DFT results

Compound & Space group & Theory & Result \\
\hline
Sn$_2$PtLa$_2$ & C2/m & r2SCAN & ρλ product along the least favorable axis 44.8 ×10⁻¹⁶ Ω m² \\
Ga$_6$Sc$_2$Ca & P6/mmm & r2SCAN & ρλ product along the least favorable axis 17.6 ×10⁻¹⁶ Ω m² \\
BiSn$_2$Sb$_2$ & R$\bar{3}$m & r²SCAN+rVV10 & ρλ product along the least favorable axis 11.3 ×10⁻¹⁶ Ω m² \\
Ga$_{11}$Y$_3$ & Immm & r2SCAN & ρλ product along the least favorable axis 21.6 ×10⁻¹⁶ Ω m² \\
Rh$_4$WMg$_3$ & P4/mmm & r2SCAN & ρλ product along the least favorable axis 36.9 ×10⁻¹⁶ Ω m² \\
La8Sn3Bi3 & C2 & r²SCAN+rVV10 & ρλ product along the least favorable axis 53.2 ×10⁻¹⁶ Ω m²; current spin polarisation P 61 % \\
Y$_5$AsS$_4$ & Immm & r2SCAN & ρλ product along the least favorable axis 15.8 ×10⁻¹⁶ Ω m² \\
VFe2B4 & Immm & r2SCAN & ρλ product along the least favorable axis 28.1 ×10⁻¹⁶ Ω m² \\
Bi$_5$O$_2$S$_5$ & C2/m & r2SCAN & ρλ product along the least favorable axis 77.7 ×10⁻¹⁶ Ω m² \\
In$_3$PdY & Pnma & r2SCAN & ρλ product along the least favorable axis 45.7 ×10⁻¹⁶ Ω m² \\
Mn$_6$LaAs$_4$ & P$\bar{6}$m2 & r2SCAN & ρλ product along the least favorable axis 56.4 ×10⁻¹⁶ Ω m²; current spin polarisation P 12 % \\
Zn$_6$PdRh & Fmmm & r2SCAN & ρλ product along the least favorable axis 13.1 ×10⁻¹⁶ Ω m² \\
PtPd$_6$Nb$_2$ & C2/m & r2SCAN & ρλ product along the least favorable axis 24.9 ×10⁻¹⁶ Ω m² \\
Mo$_2$NbTa$_6$ & C2/m & r2SCAN & ρλ product along the least favorable axis 12.7 ×10⁻¹⁶ Ω m² \\
CuCo$_3$Zr$_2$ & P6$_3$/mmc & r2SCAN & ρλ product along the least favorable axis 19.9 ×10⁻¹⁶ Ω m²; current spin polarisation P 36 % \\
Ag$_5$SeF$_4$ & I4/m & r2SCAN & ρλ product along the least favorable axis 67.0 ×10⁻¹⁶ Ω m² \\